Simulation summary

* Fe5Ni (P4/mmm), +3% strain applied along the [001] axis: PET-OMat-S (machine-learned potential) (remark: not the ground state) lowest optical phonon frequency at Γ (imaginary shown as negative) 73.59 1/cm
* Ta2W4Mo (R-3m): EAM (force field) compression modulus 260 GPa
* PdPt4InGe (P4/mmm): r2SCAN zz component of the Pd electric-field-gradient tensor in its principal axis system -5.05 ×10²¹ V/m², asymmetry parameter of the electric field gradient at Pd 0.00, magnitude of the Pd quadrupole coupling constant 80.6 MHz, highest nuclear quadrupole resonance frequency of palladium 24.2 MHz, zz component of the In electric-field-gradient tensor in its principal axis system -1.90 ×10²¹ V/m², asymmetry parameter of the electric field gradient at In 0.00
* Nb3V (Cmcm), (310) surface: r2SCAN vacuum work function 4.00 eV
* amorphous Si0.597N0.403:H (28 at.% H, density 2.331 g/cm³): r2SCAN with HSE06's shift (remark: a learned potential made the glass; this method failed a lab check: refractive index) refractive index n at λ = 633 nm 2.578
* Na3NO3Se (R3c): PBEsol m_e* 0.43 mₑ
* MgMnUO6 (P4_2nm): r2SCAN+U magnetic ordering (Curie) temperature 14 K, magnetic ordering temperature in the mean-field approximation 18 K, Weiss constant θ 18 K, spin-wave bandwidth 5.2 meV, spin-wave stiffness constant D 15 meV Å², micromagnetic exchange constant 0.18 pJ/m
* a-Ga0.9Si0.1O1.55/single-layer MoTe2: r2SCAN (remark: a learned potential made the glass; this method failed its lab check) ρ (insulator) 4.501 g cm⁻³, electronic contribution to the insulator's dielectric constant 3.117
* PbCd6O8 (Fm-3m): HSE06 calculated smallest direct gap 1.28 eV, calculated band gap with SOC 1.27 eV, calculated E_g^dir (with SOC) 1.27 eV
* BaMgTe2 (Pnma), Ba vacancy, in the growth that favours it most: r2SCAN+rVV10 with HSE06 band edges (remark: further charges may be stable) E_f(q = +2, E_F = E_VBM) 0.33 eV, E_f(q = 0, E_F = E_VBM) 1.02 eV, E_f(q = -1, E_F = E_VBM) 1.57 eV, E_f(q = -2, E_F = E_VBM) 2.29 eV
* SmCu2Sn2 (100) surface (P4/nmm), terminated by SmCu2Sn2 over SmCu2Sn2: r2SCAN vacuum work function 4.19 eV
* Y5Se5S2 (C2/m): r2SCAN+rVV10 ⟨V_Bader⟩(Y) 15.2 Å^3, ⟨V_Bader⟩(Se) 32.2 Å^3, ⟨V_Bader⟩(S) 29.9 Å^3